Crystal & Space group & System & Functional & Result & measured \\
\hline
ZrNH & F$\bar{4}$3m, #216 & - & DFT (PBEsol) & lowest Γ-point phonon frequency excluding acoustic modes (imaginary reported as negative) 353.8 cm-1; orientation-averaged linear thermal expansion coefficient α$_L$(300 K) 6.270 10⁻⁶/K; heat-capacity-weighted average of the mode Grüneisen parameters at 300 K 1.669; constant-pressure heat capacity at 300 K 43.02 J/(mol K); S(298.15 K) 40.29 J/(mol K) & - \\
CoZnSn & P2$_1$/m, #11 & - & DFT (r2SCAN) & energy above the convex hull 93 meV atom⁻¹; crystal binding energy relative to isolated atoms 3.10 eV atom⁻¹; DOS(E$_F$) 0.39 per eV per atom; bare Sommerfeld coefficient 2.76 mJ/(mol K²); D$_{calc}$ 8.08 g/cm^3; formation energy per atom including spin-orbit coupling 0.055 eV atom⁻¹ & - \\
VFeNi$_2$ & P4/mmm, #123 & +1% (001) biaxial strain, out-of-plane dimension fixed & PBEsol+DMFT & Sommerfeld coefficient γ 23.076 mJ/(mol K²) & - \\
Ce$_4$GePo$_3$ & I4/mmm, #139 & - & r2SCAN+rVV10 & crystal binding energy relative to isolated atoms 4.85 eV atom⁻¹; DOS(E$_F$) 0.71 per eV per atom; bare Sommerfeld coefficient 13.44 mJ/(mol K²); D$_{calc}$ 7.71 g/cm^3; formation energy per atom including spin-orbit coupling -1.150 eV atom⁻¹ & - \\
Ru & Pm$\bar{3}$n, #223 & - & PBEsol+DMFT & Sommerfeld coefficient γ 4.353 mJ/(mol K²) & Ru (A3, P63/mmc): Sommerfeld coefficient 2.8 mJ/(mol K²) \\
P & Pmna, #53 & - & r2SCAN+rVV10 & energy above the convex hull 29 meV atom⁻¹; crystal binding energy relative to isolated atoms 3.52 eV atom⁻¹; DOS(E$_F$) 0.009 per eV per atom; bare Sommerfeld coefficient 0.02 mJ/(mol K²); D$_{calc}$ 2.46 g/cm^3 & P (phase not stated): density 1.82 g/cm³ (300 K); P (red): cohesive energy 3.443 eV per atom (atomization enthalpy at 298 K) \\
Ba$_3$HfSn$_2$O$_9$ & P$\bar{3}$m1, #164 & - & DFT (r2SCAN) & 50 K vibrational entropy 27 J/(mol K); 100 K vibrational entropy 102 J/(mol K); 200 K vibrational entropy 248 J/(mol K); 298 K vibrational entropy 362 J/(mol K); 600 K vibrational entropy 596 J/(mol K); 1000 K vibrational entropy 780 J/(mol K) & - \\
CrNi5 & P4/mmm & - & PBEsol+DMFT & Sommerfeld coefficient γ 60.66 mJ/(mol K²) & - \\
Y$_3$ScZn$_2$ & P4/mmm, #123 & - & DFT (r2SCAN) & energy above the convex hull 46 meV atom⁻¹; crystal binding energy relative to isolated atoms 3.45 eV atom⁻¹; DOS(E$_F$) 0.83 per eV per atom; bare Sommerfeld coefficient 11.70 mJ/(mol K²); D$_{calc}$ 4.89 g/cm^3 & - \\
Zr$_2$RuGa$_8$ & P4/mmm, #123 & - & DFT (r2SCAN) & energy above the convex hull 31 meV atom⁻¹; crystal binding energy relative to isolated atoms 4.15 eV atom⁻¹; DOS(E$_F$) 0.39 per eV per atom; bare Sommerfeld coefficient 10.0 mJ/(mol K²); D$_{calc}$ 7.50 g/cm^3 & - \\
Sc$_2$SeS & R$\bar{3}$m, #166 & - & DFT (r2SCAN) & energy above the convex hull 41 meV atom⁻¹; crystal binding energy relative to isolated atoms 5.36 eV atom⁻¹; DOS(E$_F$) 0.48 per eV per atom; bare Sommerfeld coefficient 4.52 mJ/(mol K²); D$_{calc}$ 4.39 g/cm^3 & - \\
Zr$_6$Fe$_2$Pd & Immm, #71 & - & DFT (r2SCAN) & energy above the convex hull 124 meV atom⁻¹; crystal binding energy relative to isolated atoms 5.39 eV atom⁻¹; DOS(E$_F$) 0.91 per eV per atom; bare Sommerfeld coefficient 19.26 mJ/(mol K²); D$_{calc}$ 7.23 g/cm^3 & - \\
Rb$_3$Sr$_3$IrO$_8$ & R$\bar{3}$m, #166 & - & DFT (r2SCAN) & energy above the convex hull 75 meV atom⁻¹; crystal binding energy relative to isolated atoms 4.39 eV atom⁻¹; DOS(E$_F$) 0.52 per eV per atom; bare Sommerfeld coefficient 18.4 mJ/(mol K²); D$_{calc}$ 4.81 g/cm^3; formation energy per atom including spin-orbit coupling -1.903 eV atom⁻¹ & - \\
La$_4$AuSe$_3$ & P2/c, #13 & - & r2SCAN+rVV10 & energy above the convex hull 33 meV atom⁻¹; crystal binding energy relative to isolated atoms 5.49 eV atom⁻¹; DOS(E$_F$) 0.73 per eV per atom; bare Sommerfeld coefficient 13.68 mJ/(mol K²); D$_{calc}$ 7.16 g/cm^3; formation energy per atom including spin-orbit coupling -1.901 eV atom⁻¹ & - \\
Co$_2$C & Pnnm, #58 & - & PBEsol+DMFT & Sommerfeld coefficient γ 9.216 mJ/(mol K²) & - \\
Y$_2$FeGaC & P4/mmm, #123 & - & DFT (r2SCAN) & energy above the convex hull 30 meV atom⁻¹; crystal binding energy relative to isolated atoms 5.14 eV atom⁻¹; DOS(E$_F$) 0.42 per eV per atom; bare Sommerfeld coefficient 4.90 mJ/(mol K²); D$_{calc}$ 5.62 g/cm^3 & - \\
Ti$_5$Pt$_4$Zn & P4/mmm, #123 & - & DFT (r2SCAN) & energy above the convex hull 46 meV atom⁻¹; crystal binding energy relative to isolated atoms 5.60 eV atom⁻¹; DOS(E$_F$) 0.54 per eV per atom; bare Sommerfeld coefficient 12.8 mJ/(mol K²); D$_{calc}$ 11.71 g/cm^3; formation energy per atom including spin-orbit coupling -0.831 eV atom⁻¹ & - \\
MgZr$_6$Al & P4/mmm, #123 & - & DFT (r2SCAN) & energy above the convex hull 21 meV atom⁻¹; crystal binding energy relative to isolated atoms 5.07 eV atom⁻¹; DOS(E$_F$) 0.86 per eV per atom; bare Sommerfeld coefficient 16.24 mJ/(mol K²); D$_{calc}$ 5.72 g/cm^3 & - \\
Co2RuSi2 & I4/mmm & +2% biaxial strain in the (001) plane & PBEsol+DMFT & Sommerfeld coefficient γ 22.590 mJ/(mol K²) & - \\
FePd & P4/nmm, #129 & - & DFT (r2SCAN) & energy above the convex hull 8 meV atom⁻¹; crystal binding energy relative to isolated atoms 4.50 eV atom⁻¹; DOS(E$_F$) 0.61 per eV per atom; bare Sommerfeld coefficient 2.90 mJ/(mol K²); D$_{calc}$ 9.82 g/cm^3 & - \\
Y$_5$HfAs$_6$ & C2/m, #12 & - & DFT (r2SCAN) & energy above the convex hull 2 meV atom⁻¹; crystal binding energy relative to isolated atoms 5.39 eV atom⁻¹; DOS(E$_F$) 0.17 per eV per atom; bare Sommerfeld coefficient 4.8 mJ/(mol K²); D$_{calc}$ 6.28 g/cm^3; formation energy per atom including spin-orbit coupling -1.703 eV atom⁻¹ & - \\
Y6Ge2PTe3 & C2/m & - & r2SCAN+rVV10 & energy above the convex hull 1 meV atom⁻¹; crystal binding energy relative to isolated atoms 5.34 eV atom⁻¹; DOS(E$_F$) 0.20 per eV per atom; bare Sommerfeld coefficient 5.6 mJ/(mol K²); D$_{calc}$ 5.64 g/cm^3; formation energy per atom including spin-orbit coupling -1.567 eV atom⁻¹ & - \\
BaCaLa$_2$In$_4$ & R$\bar{3}$m, #166 & - & DFT (r2SCAN) & energy above the convex hull 75 meV atom⁻¹; crystal binding energy relative to isolated atoms 3.25 eV atom⁻¹; DOS(E$_F$) 0.62 per eV per atom; bare Sommerfeld coefficient 11.60 mJ/(mol K²); D$_{calc}$ 5.87 g/cm^3 & - \\
Nb$_2$WTiO$_8$ (010) surface & Cmmm, #65 & slab thickness = 6.9 Å & PBEsol+DMFT & Sommerfeld coefficient γ 22.25 mJ/(mol K²) & - \\